## Ir$_2$Rh$_3$Ca$_2$B$_4$ in #69
r²SCAN results
shear modulus G: 95.9 GPa
elastic modulus (E): 245 GPa
negative ratio of transverse to axial strain: 0.28
calculated density: 8.99 g/cm^3
inverse volume compressibility: 180 GPa
universal elastic anisotropy (A$_U$): 0.32

## AlZn$_2$AgS$_4$ in #121
r²SCAN results
shear modulus G: 28.2 GPa
elastic modulus (E): 75.3 GPa
negative ratio of transverse to axial strain: 0.33
calculated density: 4.01 g/cm^3
inverse volume compressibility: 75.4 GPa
universal elastic anisotropy (A$_U$): 0.83

## CrP$_2$Se$_6$ in #146
r²SCAN results
shear modulus G: 9 GPa
elastic modulus (E): 23 GPa

## In$_3$IrMg$_4$ in #123
r²SCAN results
shear modulus G: 22.5 GPa
elastic modulus (E): 59.8 GPa
negative ratio of transverse to axial strain: 0.33
calculated density: 6.40 g/cm^3
inverse volume compressibility: 56.5 GPa
universal elastic anisotropy (A$_U$): 1.4

## Ti$_4$BaO$_9$ in #59
r²SCAN results
shear modulus G: 60 GPa
elastic modulus (E): 159 GPa

## 1T-HfTe$_2$
r²SCAN+rVV10 results
shear modulus G: 21.1 GPa
elastic modulus (E): 50.4 GPa
negative ratio of transverse to axial strain: 0.20
calculated density: 7.78 g/cm^3
inverse volume compressibility: 25.1 GPa
universal elastic anisotropy (A$_U$): 1.5

## Ac2FeAlO6 in Fm-3m
r²SCAN results
shear modulus G: 115 GPa
elastic modulus (E): 287 GPa

## Ca$_3$NBr$_3$ in #11
r²SCAN+rVV10 results
shear modulus G: 25 GPa
elastic modulus (E): 60 GPa

## HfY$_2$N$_3$ in #71
r²SCAN results
shear modulus G: 152 GPa
elastic modulus (E): 364 GPa
negative ratio of transverse to axial strain: 0.20
calculated density: 8.22 g/cm^3
inverse volume compressibility: 203 GPa
universal elastic anisotropy (A$_U$): 0.02

## Au$_5$MgCa in #119
r²SCAN results
shear modulus G: 24.7 GPa
elastic modulus (E): 68.5 GPa
negative ratio of transverse to axial strain: 0.39
calculated density: 12.8 g/cm^3
inverse volume compressibility: 102 GPa
universal elastic anisotropy (A$_U$): 0.85

## HfK$_2$F$_6$ in #225
r²SCAN results
shear modulus G: 6.5 GPa
elastic modulus (E): 17.4 GPa
negative ratio of transverse to axial strain: 0.34
calculated density: 4.00 g/cm^3
inverse volume compressibility: 17.9 GPa
universal elastic anisotropy (A$_U$): 0.07
lab value: HfK2F6 (C2/c): density 4.76 g/cm³

## Bi$_4$In$_3$Ni$_7$Zr$_6$La in #146
r²SCAN results
shear modulus G: 64 GPa
elastic modulus (E): 161 GPa

## WTaO$_5$ in #11
r²SCAN+U results
shear modulus G: 55 GPa
elastic modulus (E): 150 GPa

## Mg$_5$BaAs$_4$ in #164
r²SCAN results
shear modulus G: 28 GPa
elastic modulus (E): 71 GPa

## Th$_2$N$_2$S in #164
r²SCAN results
shear modulus G: 65.7 GPa
elastic modulus (E): 169 GPa
negative ratio of transverse to axial strain: 0.28
calculated density: 8.96 g/cm^3
inverse volume compressibility: 128 GPa
universal elastic anisotropy (A$_U$): 0.14
lab value: density 9.04 g/cm³ (Ce2O2S type, X-ray density, X-ray diffraction)

## Y$_3$Se$_3$S in #214
r²SCAN results
shear modulus G: 35 GPa
elastic modulus (E): 88 GPa

## AlIrZr$_2$ in #11
r²SCAN results
shear modulus G: 44.3 GPa
elastic modulus (E): 119 GPa
negative ratio of transverse to axial strain: 0.35
calculated density: 8.71 g/cm^3
inverse volume compressibility: 122 GPa
universal elastic anisotropy (A$_U$): 4.3

## Hf$_6$N in #162
r²SCAN results
shear modulus G: 79 GPa
elastic modulus (E): 197 GPa

## Cu$_2$TlO$_2$ in #74
r²SCAN results
shear modulus G: 11.7 GPa
elastic modulus (E): 32.9 GPa
negative ratio of transverse to axial strain: 0.41
calculated density: 8.04 g/cm^3
inverse volume compressibility: 59.7 GPa
universal elastic anisotropy (A$_U$): 8.0

## Y3Mg3PtAu2 in P-62m
r²SCAN results
shear modulus G: 22.1 GPa
elastic modulus (E): 60.6 GPa
negative ratio of transverse to axial strain: 0.37
calculated density: 7.71 g/cm^3
inverse volume compressibility: 80.6 GPa
universal elastic anisotropy (A$_U$): 1.0

## WTa$_8$Zr$_7$C$_{16}$ in #2
r²SCAN results
shear modulus G: 208 GPa
elastic modulus (E): 504 GPa

## Ba$_2$GeBiAs in #11
r²SCAN+rVV10 results
shear modulus G: 9.5 GPa
elastic modulus (E): 25.6 GPa
negative ratio of transverse to axial strain: 0.35
calculated density: 5.78 g/cm^3
inverse volume compressibility: 26.1 GPa
universal elastic anisotropy (A$_U$): 1.0

## AgNbN2 in R-3m
r²SCAN results
shear modulus G: 57 GPa
elastic modulus (E): 156 GPa

## AlIr$_3$Sc$_2$ in #65
r²SCAN results
shear modulus G: 101 GPa
elastic modulus (E): 260 GPa
negative ratio of transverse to axial strain: 0.28
calculated density: 12.4 g/cm^3
inverse volume compressibility: 200 GPa
universal elastic anisotropy (A$_U$): 0.05